| crystal | symmetry | method | phonon free energy Fph(50 K) [meV atom⁻¹] | phonon free energy Fph(100 K) [meV atom⁻¹] | phonon free energy Fph(200 K) [meV atom⁻¹] | phonon free energy Fph(298 K) [meV atom⁻¹] | phonon free energy Fph(600 K) [meV atom⁻¹] | phonon free energy Fph(1000 K) [meV atom⁻¹] |
|---|---|---|---|---|---|---|---|---|
| Na₃Al(HPO₄)(PO₄)(OH) | C2/m | r²SCAN | 111 | 110 | 103 | 90 | 18 | -125 |
| C₈H₂₄As₆BiN₂RbS₁₂ | R-3 | r²SCAN+rVV10 | 177 | 175 | 164 | 148 | 74 | -66 |
| CuCoGaF₆ | P-31c | r²SCAN+U | 48 | 45 | 32 | 9 | -100 | -302 |
| half-Heusler ErAuSn | - | r²SCAN | 20 | 13 | -14 | -52 | -215 | -491 |
| magnesium carbodiimide | P6₃/mmc | r²SCAN | 111 | 110 | 105 | 93 | 28 | -109 |
| Cu₂ZnMnS₄ | I-42m | r²SCAN | 37 | 34 | 16 | -11 | -136 | -361 |
| CdZnSi₂As₄ | I-4 | r²SCAN | 37 | 34 | 16 | -12 | -138 | -365 |
| AgCrO₂F₂ | P2₁/m | r²SCAN+U | 56 | 53 | 40 | 19 | -85 | -279 |
| EuIrP | P213 | r²SCAN | 33 | 28 | 6 | -26 | -166 | -411 |
| AgAlSiTe4 | I-4 | r²SCAN+rVV10 | 28 | 21 | -4 | -40 | -193 | -456 |
| Mg₂ZnF₆ | P-3m1 | r²SCAN | 57 | 55 | 46 | 29 | -62 | -239 |
| weberite-type Nd₃NbO₇ | Pnma | r²SCAN | 58 | 56 | 45 | 25 | -71 | -256 |
| CuInF₆ | R-3 | r²SCAN | 54 | 52 | 40 | 20 | -79 | -269 |
| Ba₃MnSb₂O₉ | P-3m1 | r²SCAN+U | 54 | 51 | 39 | 19 | -83 | -276 |
| Ba₂Ca₂Sb₂O | I4/mmm | r²SCAN+rVV10 | 25 | 20 | -3 | -38 | -188 | -447 |
| KAlSiO₄ | P31c | r²SCAN | 85 | 83 | 73 | 57 | -26 | -187 |